Crystal	Symmetry	Theory	Result
Ca3Ga	P4/mmm	PET-OMat-S (machine-learned potential)	unit cell volume 133.4 Å³; number of atoms in the cell 4; volume per atom 33.35 Å³
SnSSe	P63mc	DFT (LDA)	unit cell volume 137.5 Å³; number of formula units Z 2